First-principles data

Task: estimate the r2SCAN+rVV10 result for RuFe₂Te₃Se₃ (Pmn2₁).
Answer: unit-cell volume (Z = 2) 347.4 Å³ and volume per atom 19.30 Å³

Task: estimate the TM result for InAg₂Ca (Fm3̄m).
Answer: cell volume 333.9 Å³ and number of atoms in the cell 16

Task: estimate the revPBE+D3(BJ) result for matlockite-type CaHBr (remark: doubtful: it relaxed to a cell whose proportions differ from the given one's by over 8%).
Answer: unit cell volume 109.6 Å³ and number of atoms in the cell 6

Q: What does DFT-LDA give for AlAgS₂ (P3m1)?
A: The cell volume V (4 atoms) is 70.13 Å³.